First-principles data

Cu3Au(111) on a Pb-ended PbTiO3(100) (tetragonal perovskite structure) substrate / r2SCAN+rVV10 with HSE06 band edges / electron Schottky barrier 1.38 eV
Al(111) on a Sr-ended SrSnO3(010) (orthorhombic perovskite structure) substrate / r2SCAN+rVV10 with HSE06 band edges / electron Schottky barrier -0.35 eV
ScRh3 in contact with Si(100) / r2SCAN with HSE06 band edges (remark: this method failed its lab check) / electron Schottky barrier 0.44 eV / hole Schottky barrier 0.68 eV
Pm-3m CoGa(110) on P-3m1 La2O3(0001), fit 3 / r2SCAN+rVV10 with HSE06 band edges (remark: this method failed a lab check: a barrier's change between two metals on one substrate) / electron Schottky barrier 2.56 eV / hole Schottky barrier 2.72 eV
TaC(100)/ML HfSe2 contact / r2SCAN+rVV10 with HSE06 band edges (remark: this method failed a lab check: a barrier's change between two contacts, against spectra) / electron Schottky barrier 0.193 eV / hole Schottky barrier 0.943 eV
Ta(100)/SnO(001) Schottky contact / r2SCAN+rVV10 with HSE06 band edges (remark: this method failed a lab check: a barrier's change between two metals on one substrate) / electron Schottky barrier 0.283 eV / hole Schottky barrier -0.0409 eV
TiSe2(0001)/SnS(100) Schottky contact / r2SCAN+rVV10 with HSE06 band edges (remark: this method failed a lab check: a barrier's change between two metals on one substrate) / electron Schottky barrier 1.16 eV / hole Schottky barrier 0.0654 eV
H_i at the NiGe(212)/Ge(001) interface, impurity sheet density 1.55×10¹⁴ cm⁻² / HSE06 (remark: an idealized interface; the same calculation in r2SCAN failed its lab check) / Schottky barrier height for electrons, φBn 0.52 eV / SBH for holes 0.22 eV
Sc3Si5 in contact with Si(110) / r2SCAN with HSE06 band edges (remark: this method failed its lab check) / electron Schottky barrier 0.73 eV / hole Schottky barrier 0.39 eV
Pt2Si(101)/SiO2(001) (P4_12_12) Schottky contact, lattice match 3 / r2SCAN+rVV10 with HSE06 band edges (remark: this method failed a lab check: a barrier's change between two metals on one substrate) / electron Schottky barrier 3.83 eV / hole Schottky barrier 3.73 eV
Ni3Sn4(20-1)/NiCl2(0001) Schottky contact / r2SCAN+rVV10 with HSE06 band edges (remark: this method failed a lab check: a barrier's change between two metals on one substrate) / electron Schottky barrier 1.19 eV / hole Schottky barrier 3.04 eV
P63/mmc TaS2(0001) on I41/a CaMoO4(101) / r2SCAN+rVV10 with HSE06 band edges (remark: this method failed a lab check: a barrier's change between two metals on one substrate) / electron Schottky barrier 3.81 eV / hole Schottky barrier 1.01 eV